DFT results

| compound | space group | functional | result |
|---|---|---|---|
| Ti3CuN | Cmcm | DFT (r2SCAN) | interband imaginary permittivity ε″ at 0.5 eV 36; interband imaginary permittivity ε″ at 0.75 eV 38; interband imaginary permittivity ε″ at 1 eV 30; interband imaginary permittivity ε″ at 1.25 eV 31; interband imaginary permittivity ε″ at 1.5 eV 29; interband imaginary permittivity ε″ at 2 eV 18 |
| Mg6In2Ga | P-62m, no. 189 | DFT (r2SCAN) | interband imaginary permittivity ε″ at 0.5 eV 46; interband imaginary permittivity ε″ at 0.75 eV 43; interband imaginary permittivity ε″ at 1 eV 38; interband imaginary permittivity ε″ at 1.25 eV 38; interband imaginary permittivity ε″ at 1.5 eV 62; interband imaginary permittivity ε″ at 2 eV 42 |
| Zn15Ga | P-6m2, no. 187 | DFT (r2SCAN) | interband imaginary permittivity ε″ at 0.5 eV 45; interband imaginary permittivity ε″ at 0.75 eV 15; interband imaginary permittivity ε″ at 1 eV 10; interband imaginary permittivity ε″ at 1.25 eV 22; interband imaginary permittivity ε″ at 1.5 eV 36; interband imaginary permittivity ε″ at 2 eV 56 |
| La5Mg | P-62m, no. 189 | DFT (r2SCAN) | interband imaginary permittivity ε″ at 0.5 eV 131; interband imaginary permittivity ε″ at 0.75 eV 71; interband imaginary permittivity ε″ at 1 eV 55; interband imaginary permittivity ε″ at 1.25 eV 48; interband imaginary permittivity ε″ at 1.5 eV 35; interband imaginary permittivity ε″ at 2 eV 23 |
| ScVRu2 | Fm-3m, no. 225 | DFT (r2SCAN) | interband imaginary permittivity ε″ at 3 eV 26; interband imaginary permittivity ε″ at 5 eV 13 |
| MoCu4 | I4/mmm, no. 139 | DFT (r2SCAN) | interband imaginary permittivity ε″ at 3 eV 16; interband imaginary permittivity ε″ at 5 eV 7.2 |
| YZrPd6 | P4/mmm, no. 123 | DFT (r2SCAN) | interband imaginary permittivity ε″ at 0.5 eV 2.2; interband imaginary permittivity ε″ at 0.75 eV 1.5; interband imaginary permittivity ε″ at 1 eV 6.7; interband imaginary permittivity ε″ at 1.25 eV 2.7; interband imaginary permittivity ε″ at 1.5 eV 8.4; interband imaginary permittivity ε″ at 2 eV 33 |
| Au3Sn2Ge2 | C2/m, no. 12 | DFT (r2SCAN) | interband imaginary permittivity ε″ at 3 eV 11; interband imaginary permittivity ε″ at 5 eV 4.1 |
| Ba2RhPd3As4 | P-4m2, no. 115 | DFT (r2SCAN) | interband imaginary permittivity ε″ at 3 eV 7.2; interband imaginary permittivity ε″ at 5 eV 7.8 |
| TaV2AuN | P4/mmm, no. 123 | DFT (r2SCAN) | interband imaginary permittivity ε″ at 0.5 eV 23; interband imaginary permittivity ε″ at 0.75 eV 24; interband imaginary permittivity ε″ at 1 eV 24; interband imaginary permittivity ε″ at 1.25 eV 24; interband imaginary permittivity ε″ at 1.5 eV 26; interband imaginary permittivity ε″ at 2 eV 23 |
| BaMgIn2Ge | Imm2, no. 44 | DFT (r2SCAN) | interband imaginary permittivity ε″ at 0.5 eV 52; interband imaginary permittivity ε″ at 0.75 eV 28; interband imaginary permittivity ε″ at 1 eV 23; interband imaginary permittivity ε″ at 1.25 eV 23; interband imaginary permittivity ε″ at 1.5 eV 23; interband imaginary permittivity ε″ at 2 eV 21 |
| Ta4InC2As | P-6m2 | DFT (r2SCAN) | interband imaginary permittivity ε″ at 3 eV 16; interband imaginary permittivity ε″ at 5 eV 12 |
| Pd5Pt6Al | Immm, no. 71 | DFT (r2SCAN) | interband imaginary permittivity ε″ at 3 eV 11; interband imaginary permittivity ε″ at 5 eV 4.5 |
| La2Ir4SnGe3 | P-4m2 | DFT (r2SCAN) | interband imaginary permittivity ε″ at 3 eV 13; interband imaginary permittivity ε″ at 5 eV 9.8 |
| SrLaPd10 | Pmmm, no. 47 | DFT (r2SCAN) | interband imaginary permittivity ε″ at 3 eV 12; interband imaginary permittivity ε″ at 5 eV 5.7 |
| CoAuSe2 | P21/m, no. 11 | DFT (r2SCAN) | interband imaginary permittivity ε″ at 0.5 eV 0.00; interband imaginary permittivity ε″ at 0.75 eV 0.03; interband imaginary permittivity ε″ at 1 eV 0.39; interband imaginary permittivity ε″ at 1.25 eV 6.6; interband imaginary permittivity ε″ at 1.5 eV 12; interband imaginary permittivity ε″ at 2 eV 17 |